Computed values

Calculations on Mg3Sc2TaN6 (C2/m) with DFT-r2SCAN yield an orbital-resolved DOS at E_F for Sc 3d (eV⁻¹ per Sc atom) of 0.054, an orbital-resolved DOS at E_F for Ta 5d (eV⁻¹ per Ta atom) of 0.055 and an orbital-resolved DOS at E_F for N 2p (eV⁻¹ per N atom) of 0.52.
Calculations on Sc2IrPd (P4/mmm) with DFT-r2SCAN yield an orbital-resolved DOS at E_F for Sc 3d (eV⁻¹ per Sc atom) of 0.42, an orbital-resolved DOS at E_F for Ir 5d (eV⁻¹ per Ir atom) of 0.27 and an orbital-resolved DOS at E_F for Pd 4d (eV⁻¹ per Pd atom) of 0.18.
With DFT-r2SCAN, we obtain for Y2PdIn (P4/mmm) an orbital-resolved DOS at E_F for Y 4d (eV⁻¹ per Y atom) of 0.57, an orbital-resolved DOS at E_F for Pd 4d (eV⁻¹ per Pd atom) of 0.19, an orbital-resolved DOS at E_F for In 5s (eV⁻¹ per In atom) of 0.031 and an orbital-resolved DOS at E_F for In 5p (eV⁻¹ per In atom) of 0.39.
With DFT-r2SCAN, we obtain for BaAu2GaAl (P4/nmm) an orbital-resolved DOS at E_F for Ba 5d (eV⁻¹ per Ba atom) of 0.74, an orbital-resolved DOS at E_F for Au 5d (eV⁻¹ per Au atom) of 0.10, an orbital-resolved DOS at E_F for Ga 4s (eV⁻¹ per Ga atom) of 0.050, an orbital-resolved DOS at E_F for Ga 4p (eV⁻¹ per Ga atom) of 0.67 and an orbital-resolved DOS at E_F for Al 3p (eV⁻¹ per Al atom) of 0.85.
With DFT-r2SCAN, we obtain for LaAg2Zn (Fm-3m) an orbital-resolved DOS at E_F for La 5d (eV⁻¹ per La atom) of 2.62, an orbital-resolved DOS at E_F for La 4f (eV⁻¹ per La atom) of 0.15, an orbital-resolved DOS at E_F for Ag 4d (eV⁻¹ per Ag atom) of 0.097 and an orbital-resolved DOS at E_F for Zn 3d (eV⁻¹ per Zn atom) of 0.007.
Calculations on Cu4SbP10 (R3m) with DFT-r2SCAN yield an orbital-resolved DOS at E_F for Cu 3d (eV⁻¹ per Cu atom) of 0.068, an orbital-resolved DOS at E_F for Sb 5s (eV⁻¹ per Sb atom) of 0.064, an orbital-resolved DOS at E_F for Sb 5p (eV⁻¹ per Sb atom) of 0.95 and an orbital-resolved DOS at E_F for P 3p (eV⁻¹ per P atom) of 0.11.
Calculations on Nb7Ru (I4/mmm) with DFT-r2SCAN yield an orbital-resolved DOS at E_F for Nb 4d (eV⁻¹ per Nb atom) of 0.69 and an orbital-resolved DOS at E_F for Ru 4d (eV⁻¹ per Ru atom) of 0.31.
With DFT-r2SCAN, we obtain for Cu4Au3Al (P4/mmm) an orbital-resolved DOS at E_F for Cu 3d (eV⁻¹ per Cu atom) of 0.097, an orbital-resolved DOS at E_F for Au 5d (eV⁻¹ per Au atom) of 0.074 and an orbital-resolved DOS at E_F for Al 3p (eV⁻¹ per Al atom) of 0.27.
With DFT-r2SCAN, we obtain for Y4Pt2Ga5 (P2/m) an orbital-resolved DOS at E_F for Y 4d (eV⁻¹ per Y atom) of 0.65, an orbital-resolved DOS at E_F for Pt 5d (eV⁻¹ per Pt atom) of 0.16, an orbital-resolved DOS at E_F for Ga 4s (eV⁻¹ per Ga atom) of 0.036 and an orbital-resolved DOS at E_F for Ga 4p (eV⁻¹ per Ga atom) of 0.43.
Calculations on NiCu3 (P4/mmm) with DFT-r2SCAN yield an orbital-resolved DOS at E_F for Ni 3d (eV⁻¹ per Ni atom) of 0.96 and an orbital-resolved DOS at E_F for Cu 3d (eV⁻¹ per Cu atom) of 0.14.
With r²SCAN+rVV10, we obtain for Ba5IrSb2 (Pnma) an orbital-resolved DOS at E_F for Ba 5d (eV⁻¹ per Ba atom) of 0.21, an orbital-resolved DOS at E_F for Ir 5d (eV⁻¹ per Ir atom) of 0.069, an orbital-resolved DOS at E_F for Sb 5s (eV⁻¹ per Sb atom) of 0.001 and an orbital-resolved DOS at E_F for Sb 5p (eV⁻¹ per Sb atom) of 0.037.
Calculations on Sc4ON (Imma) with DFT-r2SCAN yield an orbital-resolved DOS at E_F for Sc 3d (eV⁻¹ per Sc atom) of 0.91, an orbital-resolved DOS at E_F for O 2p (eV⁻¹ per O atom) of 0.042 and an orbital-resolved DOS at E_F for N 2p (eV⁻¹ per N atom) of 0.061.
Calculations on Cr3Rh2Ir3 (Immm) with DFT-r2SCAN yield an orbital-resolved DOS at E_F for Cr 3d (eV⁻¹ per Cr atom) of 0.64, an orbital-resolved DOS at E_F for Rh 4d (eV⁻¹ per Rh atom) of 0.71 and an orbital-resolved DOS at E_F for Ir 5d (eV⁻¹ per Ir atom) of 0.53.
Calculations on TiRhIn (P4/mmm) with DFT-r2SCAN yield an orbital-resolved DOS at E_F for Ti 3d (eV⁻¹ per Ti atom) of 0.53, an orbital-resolved DOS at E_F for Rh 4d (eV⁻¹ per Rh atom) of 0.28, an orbital-resolved DOS at E_F for In 5s (eV⁻¹ per In atom) of 0.006 and an orbital-resolved DOS at E_F for In 5p (eV⁻¹ per In atom) of 0.11.
Calculations on Y4InGe3 (Pmm2) with DFT-r2SCAN yield an orbital-resolved DOS at E_F for Y 4d (eV⁻¹ per Y atom) of 0.79, an orbital-resolved DOS at E_F for In 5s (eV⁻¹ per In atom) of 0.012, an orbital-resolved DOS at E_F for In 5p (eV⁻¹ per In atom) of 0.30, an orbital-resolved DOS at E_F for Ge 4s (eV⁻¹ per Ge atom) of 0.007 and an orbital-resolved DOS at E_F for Ge 4p (eV⁻¹ per Ge atom) of 0.18.
With DFT-r2SCAN, we obtain for MgCoRh2C (P4/mmm) an orbital-resolved DOS at E_F for Co 3d (eV⁻¹ per Co atom) of 0.73, an orbital-resolved DOS at E_F for Rh 4d (eV⁻¹ per Rh atom) of 0.45 and an orbital-resolved DOS at E_F for C 2p (eV⁻¹ per C atom) of 0.061.
With r²SCAN+rVV10, we obtain for Ba2ZnSb (Amm2) an orbital-resolved DOS at E_F for Ba 5d (eV⁻¹ per Ba atom) of 0.66, an orbital-resolved DOS at E_F for Zn 3d (eV⁻¹ per Zn atom) of 0.005, an orbital-resolved DOS at E_F for Sb 5s (eV⁻¹ per Sb atom) of 0.009 and an orbital-resolved DOS at E_F for Sb 5p (eV⁻¹ per Sb atom) of 0.067.
Calculations on PtCu4Ga (P-3m1) with DFT-r2SCAN yield an orbital-resolved DOS at E_F for Pt 5d (eV⁻¹ per Pt atom) of 0.33, an orbital-resolved DOS at E_F for Cu 3d (eV⁻¹ per Cu atom) of 0.12, an orbital-resolved DOS at E_F for Ga 4s (eV⁻¹ per Ga atom) of 0.082 and an orbital-resolved DOS at E_F for Ga 4p (eV⁻¹ per Ga atom) of 0.43.
Calculations on Hf2WMn3 (R-3m) with DFT-r2SCAN yield an orbital-resolved DOS at E_F for Hf 5d (eV⁻¹ per Hf atom) of 0.28, an orbital-resolved DOS at E_F for W 5d (eV⁻¹ per W atom) of 0.35 and an orbital-resolved DOS at E_F for Mn 3d (eV⁻¹ per Mn atom) of 0.41.
Calculations on Sr2AgAl7 (P-4m2) with DFT-r2SCAN yield an orbital-resolved DOS at E_F for Sr 4d (eV⁻¹ per Sr atom) of 0.29, an orbital-resolved DOS at E_F for Ag 4d (eV⁻¹ per Ag atom) of 0.059 and an orbital-resolved DOS at E_F for Al 3p (eV⁻¹ per Al atom) of 0.22.
With DFT-r2SCAN, we obtain for CaTa6C3S6 (C2/m) an orbital-resolved DOS at E_F for Ca 3d (eV⁻¹ per Ca atom) of 0.069, an orbital-resolved DOS at E_F for Ta 5d (eV⁻¹ per Ta atom) of 0.43, an orbital-resolved DOS at E_F for C 2p (eV⁻¹ per C atom) of 0.052 and an orbital-resolved DOS at E_F for S 3p (eV⁻¹ per S atom) of 0.12.
With r²SCAN+rVV10, we obtain for CaSb2P (P4mm) an orbital-resolved DOS at E_F for Ca 3d (eV⁻¹ per Ca atom) of 0.073, an orbital-resolved DOS at E_F for Sb 5s (eV⁻¹ per Sb atom) of 0.047, an orbital-resolved DOS at E_F for Sb 5p (eV⁻¹ per Sb atom) of 0.32 and an orbital-resolved DOS at E_F for P 3p (eV⁻¹ per P atom) of 0.49.
With DFT-r2SCAN, we obtain for Rh2PdSn (I4/mmm) an orbital-resolved DOS at E_F for Rh 4d (eV⁻¹ per Rh atom) of 1.57, an orbital-resolved DOS at E_F for Pd 4d (eV⁻¹ per Pd atom) of 1.22, an orbital-resolved DOS at E_F for Sn 5s (eV⁻¹ per Sn atom) of 0.038 and an orbital-resolved DOS at E_F for Sn 5p (eV⁻¹ per Sn atom) of 0.20.
Calculations on PdAuGa3 (Immm) with DFT-r2SCAN yield an orbital-resolved DOS at E_F for Pd 4d (eV⁻¹ per Pd atom) of 0.15, an orbital-resolved DOS at E_F for Au 5d (eV⁻¹ per Au atom) of 0.080, an orbital-resolved DOS at E_F for Ga 4s (eV⁻¹ per Ga atom) of 0.093 and an orbital-resolved DOS at E_F for Ga 4p (eV⁻¹ per Ga atom) of 0.29.
With DFT-r2SCAN, we obtain for Zr2PtZn (Amm2) an orbital-resolved DOS at E_F for Zr 4d (eV⁻¹ per Zr atom) of 1.13, an orbital-resolved DOS at E_F for Pt 5d (eV⁻¹ per Pt atom) of 0.26 and an orbital-resolved DOS at E_F for Zn 3d (eV⁻¹ per Zn atom) of 0.025.
With DFT-r2SCAN, we obtain for Ir3Ga2B (Pmm2) an orbital-resolved DOS at E_F for Ir 5d (eV⁻¹ per Ir atom) of 0.31, an orbital-resolved DOS at E_F for Ga 4s (eV⁻¹ per Ga atom) of 0.016, an orbital-resolved DOS at E_F for Ga 4p (eV⁻¹ per Ga atom) of 0.11 and an orbital-resolved DOS at E_F for B 2p (eV⁻¹ per B atom) of 0.11.
With DFT-r2SCAN, we obtain for RhInSn (F-43m) an orbital-resolved DOS at E_F for Rh 4d (eV⁻¹ per Rh atom) of 0.52, an orbital-resolved DOS at E_F for In 5s (eV⁻¹ per In atom) of 0.062, an orbital-resolved DOS at E_F for In 5p (eV⁻¹ per In atom) of 0.30, an orbital-resolved DOS at E_F for Sn 5s (eV⁻¹ per Sn atom) of 0.066 and an orbital-resolved DOS at E_F for Sn 5p (eV⁻¹ per Sn atom) of 0.40.
Calculations on Au3In2Bi2 (C2/m) with r²SCAN+rVV10 yield an orbital-resolved DOS at E_F for Au 5d (eV⁻¹ per Au atom) of 0.080, an orbital-resolved DOS at E_F for In 5s (eV⁻¹ per In atom) of 0.12, an orbital-resolved DOS at E_F for In 5p (eV⁻¹ per In atom) of 0.36, an orbital-resolved DOS at E_F for Bi 6s (eV⁻¹ per Bi atom) of 0.032 and an orbital-resolved DOS at E_F for Bi 6p (eV⁻¹ per Bi atom) of 0.49.
With DFT-r2SCAN, we obtain for LaRh6SiSb3 (P-6m2) an orbital-resolved DOS at E_F for La 5d (eV⁻¹ per La atom) of 0.40, an orbital-resolved DOS at E_F for La 4f (eV⁻¹ per La atom) of 0.073, an orbital-resolved DOS at E_F for Rh 4d (eV⁻¹ per Rh atom) of 0.70, an orbital-resolved DOS at E_F for Si 3p (eV⁻¹ per Si atom) of 0.23, an orbital-resolved DOS at E_F for Sb 5s (eV⁻¹ per Sb atom) of 0.040 and an orbital-resolved DOS at E_F for Sb 5p (eV⁻¹ per Sb atom) of 0.32.
With DFT-r2SCAN, we obtain for LaScFe2Ge2C (Cm) an orbital-resolved DOS at E_F for La 5d (eV⁻¹ per La atom) of 0.27, an orbital-resolved DOS at E_F for La 4f (eV⁻¹ per La atom) of 0.033, an orbital-resolved DOS at E_F for Sc 3d (eV⁻¹ per Sc atom) of 0.31, an orbital-resolved DOS at E_F for Fe 3d (eV⁻¹ per Fe atom) of 0.35, an orbital-resolved DOS at E_F for Ge 4s (eV⁻¹ per Ge atom) of 0.009 and an orbital-resolved DOS at E_F for Ge 4p (eV⁻¹ per Ge atom) of 0.082.
Calculations on TaWAl2 (Pm) with DFT-r2SCAN yield an orbital-resolved DOS at E_F for Ta 5d (eV⁻¹ per Ta atom) of 0.48, an orbital-resolved DOS at E_F for W 5d (eV⁻¹ per W atom) of 0.52 and an orbital-resolved DOS at E_F for Al 3p (eV⁻¹ per Al atom) of 0.16.
With DFT-r2SCAN, we obtain for MoNi2Pt2 (C2/m) an orbital-resolved DOS at E_F for Mo 4d (eV⁻¹ per Mo atom) of 0.87, an orbital-resolved DOS at E_F for Ni 3d (eV⁻¹ per Ni atom) of 0.78 and an orbital-resolved DOS at E_F for Pt 5d (eV⁻¹ per Pt atom) of 0.53.